Calculated properties

According to r2SCAN+D3(BJ), YZrO2 in P4/mmm has a cell volume V (Z = 1) of 50.80 Å³. At the PBE level, Pd3In in P63/mmc shows a cell volume V (8 atoms) of 131.9 Å³. At the rev-vdW-DF2 level, MoNbS4 in No. 187 shows a cell volume of 112.7 Å³, a number of atoms in the cell of 6 and a volume per atom of 18.78 Å³. At the PET-MAD-S 1.6+D3(BJ) (machine-learned potential) level, ordered AlP0.5Sb0.5 in No. 8 shows a unit cell volume of 195.4 Å³ and a number of atoms in the cell of 8. According to r2SCAN, In2O7Ti2 in No. 12 has a unit cell volume of 302.8 Å³ and a number of formula units Z of 2. According to SevenNet-l3i5 (machine-learned potential), GaIn2O6Sc in No. 146 has a volume of the conventional unit cell (hexagonal axes, Z = 3) of 363.2 Å³. According to r2SCAN+rVV10, C14H12Br2O6Zn in No. 15 has a unit cell volume (140 atoms) of 1509 Å³ and a volume per atom of 10.78 Å³. At the r2SCAN+rVV10 level, Ge3TeSe2 in C2/m shows a cell volume V of 612.2 Å³ and a number of atoms in the cell of 24. According to r2SCAN, CuHf2Pd3 in No. 99 has a unit cell volume (6 atoms) of 98.28 Å³ and a volume per atom of 16.38 Å³. At the r2SCAN level, Y2Rh2Cd in P4/mbm shows a unit-cell volume (Z = 2) of 209.2 Å³. At the r2SCAN level, AlLa3O9Ti2 in No. 123 shows a conventional cell volume of 176.4 Å³ and a number of atoms in the cell of 15. According to PBE, Pt3Sn in No. 139 has a unit cell volume (40 atoms) of 672.0 Å³. According to PET-OMAD-S (machine-learned potential), hcp Ru in No. 194 has a conventional cell volume of 26.62 Å³ and a number of atoms in the cell of 2. At the HSE06 level, AsBa4N2PZn2 in No. 6 shows a unit cell volume (10 atoms) of 256.3 Å³. According to PBE+U, O6Si2TlV in No. 15 has a volume of the conventional unit cell (40 atoms) of 497.6 Å³. At the MACE-MPA-0+D3(BJ) (machine-learned potential) level, YSc2InN4 in I-4m2 shows a volume of the conventional unit cell (16 atoms) of 198.4 Å³. According to r2SCAN, Mn3S2Se in No. 71 has a conventional cell volume of 217.7 Å³ and a number of formula units Z of 2. According to r2SCAN, TlMnP3O9 in Pnma has a cell volume V of 849.5 Å³, a number of formula units Z of 4 and a volume per atom of 15.17 Å³. According to PBEsol, Sc2TiZn6 in No. 191 has a volume of the conventional unit cell of 143.1 Å³, a number of atoms in the cell of 9 and a volume per atom of 15.90 Å³. At the vdW-DF-cx level, B6Y in No. 221 shows a volume of the conventional unit cell (7 atoms) of 68.53 Å³. At the r2SCAN+U level, CuNb2O6 in No. 12 shows a unit-cell volume of 218.0 Å³ and a number of atoms in the cell of 18. At the PBE level, CuLi5N2 in No. 191 shows a unit-cell volume (8 atoms) of 88.00 Å³. According to PBEsol, ordered Zr0.5Ti0.5Si in No. 65 has a unit cell volume of 126.7 Å³ and a number of atoms in the cell of 8. According to r2SCAN, Si2Tc2Th in No. 139 has a cell volume V (10 atoms) of 177.9 Å³.